formula & space group & theory & result \\
\hline
GaPtMnTi & F-43m, cubic & r2SCAN with spin–orbit coupling & orbital moment of Pt for c-axis magnetisation 0.020 μB; orbital magnetic moment of platinum with spins along the a axis -0.007 μB \\
FeIr2 & P-3m1 & r2SCAN with spin–orbit coupling & orbital moment of Fe for c-axis magnetisation 0.078 μB \\
CrBe2RbF8 & R-3, rhombohedral & r2SCAN with spin–orbit coupling & orbital moment of Cr for c-axis magnetisation -0.027 μB; orbital magnetic moment of chromium with spins along the a axis -0.027 μB \\
Fe4NbMg & F-43m, cubic & r2SCAN with spin–orbit coupling & orbital magnetic moment of niobium with spins along the a axis -0.026 μB; orbital magnetic moment of iron with spins along the a axis 0.043 μB \\
InNi4 & I4/m, tetragonal & r2SCAN with spin–orbit coupling & orbital moment of Ni for c-axis magnetisation 0.032 μB; orbital magnetic moment of nickel with spins along the a axis 0.032 μB \\
Fe8Ni & I4/mmm & r2SCAN with spin–orbit coupling & orbital moment of Ni for c-axis magnetisation 0.060 μB; orbital magnetic moment of nickel with spins along the a axis 0.059 μB \\
GaAg2CaF8 & P2/m, monoclinic & r2SCAN with spin–orbit coupling & μ_orb of Ag (spins ∥ b) 0.040 μB; silver orbital moment m_orb for the [0.56 0 1] spin direction 0.047 μB \\
Zn2Ni9Co & P4/mmm, tetragonal & r2SCAN with spin–orbit coupling & orbital moment of Co for c-axis magnetisation 0.073 μB; orbital magnetic moment of cobalt with spins along the a axis 0.069 μB \\
Hf2FeNi & P4/mmm & r2SCAN with spin–orbit coupling & orbital moment of Fe for c-axis magnetisation 0.021 μB; orbital magnetic moment of iron with spins along the a axis 0.023 μB; orbital magnetic moment of nickel with spins along the a axis 0.027 μB \\
AgNaKF6 & C2, monoclinic & r2SCAN with spin–orbit coupling & Ag orbital moment for magnetization along [4 0 −3] 0.004 μB; μ_orb of Ag (spins ∥ b) 0.066 μB \\
NiPd2Cu & P4/mmm & r2SCAN with spin–orbit coupling & orbital moment of Ni for c-axis magnetisation 0.079 μB; orbital magnetic moment of nickel with spins along the a axis 0.084 μB \\
Y2FeZnC & P4/mmm & r2SCAN with spin–orbit coupling & orbital moment of Fe for c-axis magnetisation 0.055 μB \\